Calculated properties

r2SCAN+U run on BiFeCr2O8 [C2/m] finished: electrons per atom (filled shells, Cr 3d) = 3.9, band centre from the valence band top (filled shells, Cr 3d) = -3.16 eV, electrons per atom (filled shells, O 2p) = 4.9, band centre from the valence band top (filled shells, O 2p) = -3.27 eV
r2SCAN meta-GGA run on Ca2 Cu4 Ge3 Pt1 [P4̄m2] finished: electrons per atom (filled shells, Pt 5d) = 9.2, band centre from the Fermi level (filled shells, Pt 5d) = -3.19 eV, electrons per atom (filled shells, Cu 3d) = 9.7, band centre from the Fermi level (filled shells, Cu 3d) = -3.32 eV, electrons per atom (filled shells, Ge 4s) = 1.6, band centre from the Fermi level (filled shells, Ge 4s) = -8.78 eV
r2SCAN meta-GGA run on Y3Pt12Sb [P4/mmm] finished: electrons per atom (filled shells, Sb 5p) = 3.0, band centre from the Fermi level (filled shells, Sb 5p) = -5.84 eV
r2SCAN meta-GGA run on Re1 Ru1 Ta3 [P4/mmm] finished: electrons per atom (filled shells, Ta 5d) = 3.9, band centre from the Fermi level (filled shells, Ta 5d) = -2.97 eV, electrons per atom (filled shells, Re 5d) = 6.0, band centre from the Fermi level (filled shells, Re 5d) = -3.10 eV, electrons per atom (filled shells, Ru 4d) = 7.3, band centre from the Fermi level (filled shells, Ru 4d) = -3.66 eV
r2SCAN meta-GGA run on Ag2 Al3 Hf1 Ir1 Zr2 [Amm2] finished: electrons per atom (filled shells, Ag 4d) = 9.6, band centre from the Fermi level (filled shells, Ag 4d) = -5.72 eV, electrons per atom (filled shells, Al 3p) = 2.5, band centre from the Fermi level (filled shells, Al 3p) = -3.10 eV
r2SCAN meta-GGA run on Ga4 Pd1 Rh3 Sr2 [P4̄m2] finished: electrons per atom (filled shells, Ga 4p) = 2.1, band centre from the Fermi level (filled shells, Ga 4p) = -2.90 eV
r2SCAN meta-GGA run on Co2 H6 Hf1 Th1 [R3̄m] finished: electrons per atom (filled shells, Co 3d) = 7.8, band centre from the Fermi level (filled shells, Co 3d) = -1.98 eV, electrons per atom (filled shells, H 1s) = 1.1, band centre from the Fermi level (filled shells, H 1s) = -5.88 eV
r2SCAN meta-GGA run on Mn2 Pd9 W1 [P4/mmm] finished: electrons per atom (filled shells, W 5d) = 4.7, band centre from the Fermi level (filled shells, W 5d) = -3.58 eV, electrons per atom (filled shells, Mn 3d) = 5.4, band centre from the Fermi level (filled shells, Mn 3d) = -2.96 eV, electrons per atom (filled shells, Pd 4d) = 9.3, band centre from the Fermi level (filled shells, Pd 4d) = -2.99 eV
r2SCAN+U run on barium ferroniobate [P6₃/mmc] finished: electrons per atom (filled shells, Ba 5p) = 5.9, band centre from the valence band top (filled shells, Ba 5p) = -11.02 eV, electrons per atom (filled shells, Fe 3d) = 5.7, band centre from the valence band top (filled shells, Fe 3d) = -5.61 eV, electrons per atom (filled shells, Nb 4d) = 2.6, band centre from the valence band top (filled shells, Nb 4d) = -4.25 eV
r2SCAN+U run on Np3 O12 Te1 Tl2 [P1̄] finished: electrons per atom (filled shells, Np 5f) = 3.6, band centre from the valence band top (filled shells, Np 5f) = -1.82 eV, electrons per atom (filled shells, Te 5s) = 0.7, band centre from the valence band top (filled shells, Te 5s) = -9.68 eV, electrons per atom (filled shells, Te 5p) = 1.2, band centre from the valence band top (filled shells, Te 5p) = -5.88 eV
r2SCAN meta-GGA run on La3Ir2Ga2 [Pbcm] finished: electrons per atom (filled shells, Ga 4s) = 1.2, band centre from the Fermi level (filled shells, Ga 4s) = -6.47 eV, electrons per atom (filled shells, Ga 4p) = 2.1, band centre from the Fermi level (filled shells, Ga 4p) = -2.17 eV
r2SCAN meta-GGA run on Pd1 Pt5 V4 [P4/mmm] finished: electrons per atom (filled shells, V 3d) = 3.9, band centre from the Fermi level (filled shells, V 3d) = -1.98 eV, electrons per atom (filled shells, Pd 4d) = 9.3, band centre from the Fermi level (filled shells, Pd 4d) = -2.63 eV, electrons per atom (filled shells, Pt 5d) = 8.9, band centre from the Fermi level (filled shells, Pt 5d) = -4.19 eV
r2SCAN+U+rVV10 run on Cl7 Mo1 O1 Se1 [P1̄] finished: electrons per atom (filled shells, Cl 3p) = 5.2, band centre from the valence band top (filled shells, Cl 3p) = -2.26 eV
r2SCAN meta-GGA run on Ta1 W7 [Im3̄m] finished: electrons per atom (filled shells, Ta 5d) = 4.0, band centre from the Fermi level (filled shells, Ta 5d) = -2.80 eV, electrons per atom (filled shells, W 5d) = 4.9, band centre from the Fermi level (filled shells, W 5d) = -2.97 eV
r2SCAN+rVV10 run on C₁₇H₁₃NO [P1̄] finished: electrons per atom (filled shells, C 2p) = 2.8, band centre from the valence band top (filled shells, C 2p) = -4.74 eV, electrons per atom (filled shells, H 1s) = 0.7, band centre from the valence band top (filled shells, H 1s) = -5.52 eV, electrons per atom (filled shells, O 2p) = 4.6, band centre from the valence band top (filled shells, O 2p) = -3.57 eV
r2SCAN+U run on La1 Mn1 O6 Sr1 Ta1 [Pc] finished: electrons per atom (filled shells, Ta 5d) = 2.3, band centre from the valence band top (filled shells, Ta 5d) = -4.80 eV, electrons per atom (filled shells, O 2p) = 5.0, band centre from the valence band top (filled shells, O 2p) = -3.36 eV
r2SCAN+rVV10 run on C40H20F10O6 [P-1] finished: electrons per atom (filled shells, C 2p) = 2.6, band centre from the valence band top (filled shells, C 2p) = -5.56 eV, electrons per atom (filled shells, H 1s) = 0.7, band centre from the valence band top (filled shells, H 1s) = -6.00 eV, electrons per atom (filled shells, O 2p) = 4.3, band centre from the valence band top (filled shells, O 2p) = -4.57 eV
r2SCAN+U run on Ge2 K3 O8 U1 [P3̄m1] finished: electrons per atom (filled shells, K 3p) = 6.0, band centre from the valence band top (filled shells, K 3p) = -12.05 eV, electrons per atom (filled shells, U 6d) = 1.7, band centre from the valence band top (filled shells, U 6d) = -3.77 eV, electrons per atom (filled shells, U 5f) = 2.5, band centre from the valence band top (filled shells, U 5f) = -1.59 eV
r2SCAN+rVV10 run on Ba1 Cu1 Sb1 [P6̄m2] finished: electrons per atom (filled shells, Sb 5p) = 4.6, band centre from the Fermi level (filled shells, Sb 5p) = -2.71 eV
r2SCAN meta-GGA run on caesium perbromate [I4₁/amd] finished: electrons per atom (filled shells, Cs 5p) = 6.0, band centre from the valence band top (filled shells, Cs 5p) = -4.97 eV, electrons per atom (filled shells, Br 4p) = 1.7, band centre from the valence band top (filled shells, Br 4p) = -5.96 eV, electrons per atom (filled shells, O 2p) = 4.8, band centre from the valence band top (filled shells, O 2p) = -1.81 eV
r2SCAN meta-GGA run on Al3 Mn1 [Pmmn] finished: electrons per atom (filled shells, Mn 3d) = 5.9, band centre from the Fermi level (filled shells, Mn 3d) = -2.45 eV, electrons per atom (filled shells, Al 3p) = 2.3, band centre from the Fermi level (filled shells, Al 3p) = -4.41 eV
r2SCAN+rVV10 run on I5 Mg1 Rb1 Sr1 [C2/c] finished: electrons per atom (filled shells, Rb 4p) = 6.0, band centre from the valence band top (filled shells, Rb 4p) = -9.76 eV, electrons per atom (filled shells, I 5p) = 5.7, band centre from the valence band top (filled shells, I 5p) = -1.03 eV
r2SCAN meta-GGA run on Pt9 Y2 Zr1 [P4/mmm] finished: electrons per atom (filled shells, Y 4d) = 2.2, band centre from the Fermi level (filled shells, Y 4d) = -3.37 eV, electrons per atom (filled shells, Zr 4d) = 2.9, band centre from the Fermi level (filled shells, Zr 4d) = -3.64 eV, electrons per atom (filled shells, Pt 5d) = 9.0, band centre from the Fermi level (filled shells, Pt 5d) = -3.19 eV
r2SCAN+U+rVV10 run on Br6 Ca1 Mn1 Na1 [P312] finished: electrons per atom (filled shells, Mn 3d) = 5.1, band centre from the Fermi level (filled shells, Mn 3d) = -3.84 eV, electrons per atom (filled shells, Br 4p) = 5.6, band centre from the Fermi level (filled shells, Br 4p) = -1.71 eV